- monoclinic IrSr3O6 (P2_1/c): r2SCAN+rVV10 M_tot per f.u. 0.00 μ_B